r²SCAN run on Sb3O7F (Cmmm), (110) surface, ending in half a plane of F over O finished: change in distance of the outermost F atoms from the slab midplane on relaxation = 0.60 Å
r²SCAN run on YbNi5 (P6/mmm), (10-11) surface, ending in half a plane of Ni over Ni and YbNi2 finished: change in distance of the outermost Ni atoms from the slab midplane on relaxation = -0.12 Å
r²SCAN run on BaPt2S3 (P41212), (100) facet, Pt termination above S finished: change in distance of the outermost Pt atoms from the slab midplane on relaxation = -0.24 Å
r²SCAN+rVV10 run on CsYbS2 (R-3m), (10-11) facet, half a plane of Cs termination above S finished: change in distance of the outermost Cs atoms from the slab midplane on relaxation = 0.39 Å
r²SCAN run on Mg2AgSn (P4/mmm), (102) facet, Mg termination above AgSn finished: change in distance of the outermost Mg atoms from the slab midplane on relaxation = 0.03 Å